compound  symmetry  functional  remark  result
Ge/Si0.6875Ge0.1875Sn0.125 heterojunction (substrate: Ge(001))  -  HSE06 + spin-orbit coupling  -  CBM of Si0.6875Ge0.1875Sn0.125 relative to Ge -0.327 eV; VBM of Ge relative to Si0.6875Ge0.1875Sn0.125 0.326 eV; calculated Eg(Ge) 0.716 eV
AlCu2SSe2  #9  DFT-r2SCAN  -  stiffness matrix element C46 -8.6 GPa
CaCdO6SrTe  #8  MACE-MPA-0+D3(BJ) (machine-learned potential)  -  lowest zone-centre optic mode frequency (negative when imaginary) 40.40 cm-1
Sr2CrO2Cl2  I4/mmm  optB86b-vdW  not the ground state; doubtful  effective mass of electrons 0.70 m_0